DFT results

Q: What does Boltzmann equation in r²SCAN+rVV10 give for orthorhombic Hg₂CdSe₃ (#44) (temperature: 300)?
A: The mean relative phonon linewidth at room temperature (dispersion-corrected r2SCAN) is 10.1 %.